First-principles data

MgAl2O4(100) [Fd-3m] on LaSeF(10-10) [P63/mmc] / r2SCAN+rVV10 / shortest film–substrate distance 1.88 Å
TeO2(110) [P41212] on SrGeO3(10-1) [C2/c] / r2SCAN+rVV10 / shortest film–substrate distance 2.05 Å
SiO2(10-10) [P3221] on ZnPdF6(01-12) [R-3] / r2SCAN+rVV10 / shortest film–substrate distance 1.60 Å
P42/mnm TaO2(100) on C2/c BiO2(100) / r2SCAN+rVV10 / shortest film–substrate distance 1.73 Å / interface dipole potential -0.51 eV
P-6m2 MoP(0001) on P3221 SiO2(10-10) / r2SCAN+rVV10 / shortest film–substrate distance 1.96 Å
TiAlN2(001) [P4/mmm] [rock salt (100)] on CdSe(110) [F-43m] / r2SCAN+rVV10 / shortest film–substrate distance 2.70 Å / interface dipole potential -2.79 eV
Pd3S(110) [Cmcm] on Ba3P4(100) [Fdd2] / r2SCAN+rVV10 / shortest film–substrate distance 2.22 Å
NbAs(001) [I41md] on SiC(100) [F-43m], fit 2 / r2SCAN+rVV10 / shortest film–substrate distance 1.99 Å
PdAs2(110) [Pa-3] on ScAlN2(010) [Pmc21] [wurtzite (10-10)] / r2SCAN+rVV10 / shortest film–substrate distance 1.88 Å / interface dipole potential 2.73 eV
Mo2N(001) [I41/amd] on SrO2(001) [I4/mmm] / r2SCAN+rVV10 / shortest film–substrate distance 1.73 Å / interface dipole potential -1.62 eV
C(0001) [P63/mmc] on Bi2Ti4O11(100) [C2/c] / r2SCAN+rVV10 / shortest film–substrate distance 3.11 Å / interface dipole potential -0.185 eV
Pm-3m Ni3Si(110) on R-3m B6As(10-11) / r2SCAN+rVV10 / shortest film–substrate distance 1.97 Å / interface dipole potential -1.25 eV
ScPt(110) [Pm-3m] on InGaO3(10-12) [P63/mmc] / r2SCAN+rVV10 / shortest film–substrate distance 1.94 Å / interface dipole potential -1.74 eV
SiO2(10-11) [P3221] on CuInSe2(110) [I-42d], fit 3 / r2SCAN+rVV10 / shortest film–substrate distance 1.86 Å
P63/mmc Ta2AlC(0001) on Pnma BiCuS2(001) / r2SCAN+rVV10 / shortest film–substrate distance 2.40 Å / interface dipole potential 0.194 eV
WC(10-10) [P-6m2] on HoNiSb(100) [F-43m] / r2SCAN+rVV10 / shortest film–substrate distance 1.95 Å / interface dipole potential 1.73 eV
Ti3AlC2(0001) [P63/mmc] on Si(100) [Fd-3m] / r2SCAN+rVV10 / shortest film–substrate distance 2.50 Å / interface dipole potential 0.194 eV
SrCN2(01-12) [R-3m] on Pb2ZrTiO6(100) [I4mm] [perovskite (110)], fit 2 / r2SCAN+rVV10 / shortest film–substrate distance 2.29 Å
Ag(100) [Fm-3m] on K2HgO2(001) [I4/mmm] / r2SCAN+rVV10 / shortest film–substrate distance 3.25 Å / interface dipole potential 1.39 eV
NiSb2(110) [Pnnm] on ZnSe(110) [F-43m] / r2SCAN+rVV10 / shortest film–substrate distance 2.39 Å / interface dipole potential 0.06 eV
GeO2(10-11) [P3121] on HfGeO4(001) [I41/a] / r2SCAN+rVV10 / shortest film–substrate distance 1.84 Å
LaN(100) [Fm-3m] on Si(100) [Fd-3m], fit 3 / r2SCAN+rVV10 / shortest film–substrate distance 1.77 Å / interface dipole potential -2.35 eV
ZrTe3(10-1) [P21/m] on GaN(110) [F-43m] / r2SCAN+rVV10 / shortest film–substrate distance 2.15 Å / interface dipole potential -0.264 eV
V2AlC(0001) [P63/mmc] on MoTe2(0001) [P63/mmc] / r2SCAN+rVV10 / shortest film–substrate distance 2.61 Å / interface dipole potential 0.502 eV
GaPO4(0001) [P3121] on MoTe2(0001) [P63/mmc] / r2SCAN+rVV10 / shortest film–substrate distance 2.78 Å
TmAu(110) [Pm-3m] on HfZrO4(001) [P-1] [baddeleyite (001)] / r2SCAN+rVV10 / shortest film–substrate distance 2.10 Å / interface dipole potential -0.23 eV
Pmmn CuTe(001) on P21/c La2SiO5(10-1) / r2SCAN+rVV10 / shortest film–substrate distance 3.00 Å / interface dipole potential -0.07 eV
NbSb2(20-1) [C2/m] on ZnS(110) [F-43m] / r2SCAN+rVV10 / shortest film–substrate distance 2.63 Å / interface dipole potential -0.309 eV
VH2(111) [Fm-3m] on ZnS(0001)A [P63mc] / r2SCAN+rVV10 / shortest film–substrate distance 2.21 Å / interface dipole potential -0.40 eV
CdO(100) [Fm-3m] on Si3Ge(110) [P-4m2] [diamond structure (100)] / r2SCAN+rVV10 / shortest film–substrate distance 1.63 Å
Mo2C(010) [Pbcn] on AlN(10-10) [P63mc] / r2SCAN+rVV10 / shortest film–substrate distance 1.96 Å / interface dipole potential 0.770 eV
C(100) [Fd-3m] on Cu2ZnGeSe4(001) [I-42m] / r2SCAN+rVV10 / shortest film–substrate distance 1.91 Å